At the r2SCAN meta-GGA level, La$_2$SeSF$_2$ (space group P4mm, no. 99) (remark: signs depend on the cell's orientation) shows a second-harmonic generation coefficient d31 of 2.29 pm/V and a second-harmonic generation coefficient d33 of -0.46 pm/V.
At the r2SCAN meta-GGA level, La$_4$As$_2$O$_4$S$_5$ (space group P1, no. 1) (remark: signs depend on the cell's orientation) shows a second-harmonic generation coefficient d11 of 14.7 pm/V, a second-harmonic generation coefficient d22 of 7.69 pm/V, a second-harmonic generation coefficient d13 of -5.04 pm/V, a second-harmonic generation coefficient d12 of 3.19 pm/V, a second-harmonic generation coefficient d23 of -2.61 pm/V and a second-harmonic generation coefficient d31 of 2.59 pm/V.
At the r2SCAN meta-GGA level, Ga$_2$ZnSe$_2$S$_2$ (space group P1, no. 1) (remark: signs depend on the cell's orientation) shows a second-harmonic generation coefficient d14 of -24.4 pm/V, a second-harmonic generation coefficient d23 of -4.13 pm/V, a second-harmonic generation coefficient d32 of 2.41 pm/V, a second-harmonic generation coefficient d22 of -2.35 pm/V, a second-harmonic generation coefficient d11 of -1.84 pm/V and a second-harmonic generation coefficient d33 of 1.24 pm/V.
At the r2SCAN meta-GGA level, ordered W$_{0.5}$Mo$_{0.5}$O$_3$ (space group R3m, no. 160) (remark: signs depend on the cell's orientation) shows a second-harmonic generation coefficient d33 of 26.7 pm/V, a second-harmonic generation coefficient d31 of 25.5 pm/V and a second-harmonic generation coefficient d22 of 15.2 pm/V.
According to r2SCAN meta-GGA, NaSbP$_2$S$_6$ (space group P2$_1$, no. 4) (remark: signs depend on the cell's orientation) has a second-harmonic generation coefficient d22 of 39.4 pm/V, a second-harmonic generation coefficient d16 of 6.40 pm/V, a second-harmonic generation coefficient d14 of -3.91 pm/V and a second-harmonic generation coefficient d23 of 1.63 pm/V.
According to r2SCAN meta-GGA, Ag$_2$Ba$_2$SeSF$_2$ (space group P4mm, no. 99) (remark: signs depend on the cell's orientation) has a second-harmonic generation coefficient d31 of 1.26 pm/V and a second-harmonic generation coefficient d33 of 0.42 pm/V.
According to r2SCAN meta-GGA, GeAsP (space group P2$_1$, no. 4) (remark: signs depend on the cell's orientation) has a second-harmonic generation coefficient d14 of -44.5 pm/V, a second-harmonic generation coefficient d16 of 21.3 pm/V, a second-harmonic generation coefficient d22 of -13.5 pm/V and a second-harmonic generation coefficient d23 of 11.6 pm/V.
At the r2SCAN meta-GGA level, In$_2$CdSe$_4$ (space group I$\bar{4}$2m, no. 121) (remark: signs depend on the cell's orientation) shows a second-harmonic generation coefficient d14 of -40.6 pm/V.
According to r2SCAN meta-GGA, ordered ZnSe$_{0.75}$S$_{0.25}$ (space group P$\bar{4}$3m, no. 215) (remark: signs depend on the cell's orientation) has a second-harmonic generation coefficient d14 of -18.7 pm/V.
According to r2SCAN meta-GGA, Ba2MgGe2O7 (space group P-421m) (remark: signs depend on the cell's orientation) has a second-harmonic generation coefficient d14 of 0.05 pm/V.
At the r2SCAN meta-GGA level, half-Heusler IrTaGe (remark: signs depend on the cell's orientation) shows a second-harmonic generation coefficient d14 of 26.1 pm/V.
At the r2SCAN meta-GGA level, SrMg$_3$C$_4$O$_{12}$ (space group R32, no. 155) (remark: signs depend on the cell's orientation) shows a second-harmonic generation coefficient d11 of 1.40 pm/V.